Calculated properties

Task: estimate the PBEsol result for cubic Ag₂Na (Fd3̄m) ((001) plane strained biaxially by +1.5%, remaining dimensions unchanged).
Answer: density of states within about 0.2 eV of the Fermi energy 0.279 states/eV per atom, direction-averaged Drude plasma frequency 5.999 eV, Drude plasma frequency for light polarized in the basal plane 6.016 eV, Drude ħω_p (c-axis component) 5.963 eV, direction-averaged ρλ 13.75 10⁻¹⁶ Ω m² and product of resistivity and electron mean free path in the ab plane 13.62 10⁻¹⁶ Ω m²

Task: estimate the PBEsol result for cubic In₂Ga (Fm3̄m).
Answer: density of states within about 0.2 eV of the Fermi energy 0.518 states/eV per atom, direction-averaged Drude plasma frequency 8.606 eV and direction-averaged ρλ 8.303 10⁻¹⁶ Ω m²

Q: What does PBE+SOC give for B1 hafnium carbide (under 12 GPa)?
A: The density of states within about 0.2 eV of the Fermi energy is 0.127 states/eV per atom.

Q: What does PBE give for platinum (Pt) (biaxially strained by -1.2% in the (001) plane)?
A: The density of states within about 0.2 eV of the Fermi energy is 1.842 states/eV per atom, the average Fermi velocity is 4.157 10⁵ m/s, the strain-induced change in total energy is 3.534 meV/atom and the mean in-plane stress (negative in compression) is -3.300 GPa.